a-SrTiO3, F in an interstitial position
functional: HSE06
remark: this method missed its lab check; a learned potential made the glass
1σ site-to-site variation in the vertical trap level above EV, charge state change 0 to -1: 0.22 eV

EuCa2Ga4 [Immm, No. 71]
functional: PBEsol
cell volume per atom: 23.4 Å3/atom

Li2GaAlSi2O8·2H2O [P21, No. 4]
functional: r2SCAN
electric field gradient (EFG) Vzz at gallium nuclei: -2.40 ×10²¹ V/m²
EFG asymmetry parameter η at the Ga site: 0.35
absolute value of eQV_zz/h at the gallium nucleus: 9.92 MHz
highest zero-field quadrupole resonance frequency of the Ga nuclei: 5.06 MHz
electric field gradient (EFG) Vzz at aluminum nuclei: -0.72 ×10²¹ V/m²
EFG asymmetry parameter η at the Al site: 0.38

NbVCu2Ge4 [P4mm, No. 99]
functional: r2SCAN
plasma energy: 1.37 eV
square root of the mean-square Fermi velocity: 2.18 ×10⁵ m/s
ρ·λ: 65.3 ×10⁻¹⁶ Ω m²
ħω_p,min: 1.25 eV
maximum plasma frequency: 1.43 eV
ρ0λ along the best axis: 59.5 ×10⁻¹⁶ Ω m²

CrCuAu6 [P4/mmm]
functional: r²SCAN + SOC
μ_orb of Cu (spins ∥ c): 0.003 Bohr magnetons
m_orb(Cu) for M ∥ a: 0.005 Bohr magnetons

BaZrN2, (100) film, about 10 Å thick, with Ca for the outermost Ba
functional: vdW-DF3-opt2
conduction band minimum below the vacuum level: 2.29 eV

Ag2InGaTe4 [I-42m, No. 121], holes
functional: HSE06 + SOC
Seebeck coefficient S at T = 600 K and doping concentration 1e+18 cm⁻³: 467 uV/K
Seebeck coefficient S at T = 600 K and doping concentration 1e+19 cm⁻³: 319 uV/K
Seebeck coefficient S at T = 600 K and doping concentration 1e+20 cm⁻³: 165 uV/K
Seebeck coefficient S at T = 600 K and doping concentration 1e+21 cm⁻³: 66 uV/K

Hf2MnAl3 [R-3m, No. 166]
functional: r2SCAN
computed band gap Eg: 0.00 eV

Mn4NiPt3 [I4/mmm]
functional: r2SCAN
ρ: 12.72 g/cm³
formation energy ΔEcp relative to the most competing phases: 12 meV per atom
E_coh: 4.96 eV per atom
electronic density of states at the Fermi level N(EF): 0.09 per eV per atom

Mo2RuB2 [Pnnm]
functional: r2SCAN
average interband contribution to Im(ε) in the 800–2500 nm range: 58

Zn5TeSe4 [I-4m2, No. 119], antisite Se on the Te sublattice, at the chemical potential limit most favorable to the defect
functional: r²SCAN with HSE06 band edges
remark: Its formation energy is below zero at every Fermi level, so either the crystal takes up this defect in bulk, or a competing phase that would limit it isn't listed
formation energy in the 0 charge state with the Fermi level at the valence band maximum: -0.14 eV

YW2Si2 [I4/mmm]
functional: r2SCAN
λ_dip (reflectance): 750 nm
R at the reflectance dip: 45 %

α-quartz SiO2, As on the Si site, at the chemical potential limit most favorable to the defect
functional: r²SCAN with HSE06 band edges
formation energy in the +1 charge state with the Fermi level at the valence band maximum: -2.26 eV
formation energy in the 0 charge state with the Fermi level at the valence band maximum: 1.96 eV
formation energy in the -1 charge state with the Fermi level at the valence band maximum: 6.46 eV

Sr2FeO4 [P21/c, No. 14]
functional: r²SCAN+U
ΔEf: -2.43 eV per atom

Rb2PbNp2Se6 [C2/m, No. 12]
functional: r²SCAN+rVV10
cell volume per atom: 33.9 Å3/atom

La3NiGa3Sn2 [P-62m, No. 189]
functional: r2SCAN
absolute value of eQV_zz/h at the nickel nucleus: 3.58 MHz
highest zero-field quadrupole resonance frequency of the Ni nuclei: 1.79 MHz
electric field gradient (EFG) Vzz at gallium nuclei: -5.68 ×10²¹ V/m²
EFG asymmetry parameter η at the Ga site: 0.76
absolute value of eQV_zz/h at the gallium nucleus: 23.5 MHz
highest zero-field quadrupole resonance frequency of the Ga nuclei: 12.8 MHz

alpha-Al2O3 [R-3c], Cl on O's site next to Si on Al's site
functional: HSE06
remark: Cl_O–Si_Al(-2) has rearranged away from the named sites; the host may rearrange around Cl_O–Si_Al(-2)
spin magnetic moment in the -2 charge state: 0 Bohr magnetons

Ba3Al(BO3)3 [R-3, No. 148]
functional: r2SCAN
rms displacement of O along c at 298 K: 0.081 Å
square root of the mean-square displacement (MSD) of O along an axis normal to c at 298 K: 0.088 Å

GdInO3 [P63cm, No. 185]
functional: r2SCAN
In–O nearest-neighbor distance: 2.09 Å
Gd–O nearest-neighbor distance: 2.31 Å

Sc2ZnAl [P4/mmm], +3% biaxial strain in the (110) plane
functional: PET-OMAD-S (machine-learned potential)
cell volume per atom: 19.3 Å3/atom

Li8N2Te [I41md, No. 109], vanadium on the Li site, Wyckoff site 8b, x = 0, y = 0.15, z = 0.18, growth conditions minimizing the defect formation energy
functional: r²SCAN with HSE06 band edges
defect formation enthalpy with the Fermi energy at midgap: 4.28 eV

nickel(100) (Fm-3m)/indium tantalate (11-1) (P2/c) stack
functional: r²SCAN+rVV10
remark: this method failed a lab check: work of separation
work per unit area to separate the interface into two free surfaces: 1.88 J/m²

AuOF [R-3, No. 148], Cl on the F site
functional: r²SCAN with HSE06 band edges
(1+/0) charge transition level above the VBM: 0.28 eV
(1+/0) charge transition level below the CBM: 2.94 eV

TbBi2O4Br [P4/mmm, No. 123], Bi vacancy
functional: r²SCAN with HSE06 band edges
remark: further charges may be stable
zero-phonon line energy E_ZPL for capture of an electron by the defect with charge +1: 1.35 eV
relaxation energy for electron capture in charge state +1: 1.46 eV
mean phonon energy Eph for capture of an electron by the +1 charge state: 88 meV
classical ΔEb for nonradiative electron capture at charge +1: 0.00 eV

silver(100) (Fm-3m)/platinum diarsenide (100) (Pa-3) stack
functional: r²SCAN+rVV10
remark: this method failed a lab check: work of separation
work per unit area to separate the interface into two free surfaces: 1.78 J/m²

BaRh2Si9 [C2/c]
functional: r2SCAN
Pugh's ratio B/G: 1.51
longitudinal elastic wave velocity (vl): 6.87 km s⁻¹
transverse elastic wave velocity vt: 4.07 km s⁻¹
average speed of sound: 4.51 km s⁻¹
Debye temperature θD: 519 K
minimum phonon thermal conductivity: 1.2 W/m-K

Sc2RhPd [Immm]
functional: r2SCAN
cell volume per atom: 17.2 Å3/atom

PbGe3O8 [R-3, No. 148]
functional: MACE-MPA-0 (machine-learned potential)
elastic Debye temperature θD: 545.7 K

BaCa2Zn4 [Immm, No. 71]
functional: r2SCAN
elastic stiffness constant C11: 35.8 GPa
elastic stiffness constant C12: 25.7 GPa
elastic stiffness constant C13: 25.2 GPa
elastic stiffness constant C22: 54.6 GPa
elastic stiffness constant C23: 26.4 GPa
elastic stiffness constant C33: 43.4 GPa

ScZrRuFe [F-43m]
functional: r2SCAN
lattice parameter a: 6.359 Å
ρ: 7.572 g/cm³
mean nearest-neighbour (NN) spacing: 2.753 Å

γ-Sr2GeSe4, (010)-oriented surface
functional: r2SCAN
surface energy γ: 0.44 J/m²

Bi2OS2(001) (P4/nmm)/InGaAs2(100) (P-4m2) [zincblende (110)] stack
functional: r²SCAN+rVV10
work per unit area to separate the interface into two free surfaces: 0.50 J/m²
shortest nearest-neighbour distance across the interface: 2.74 Å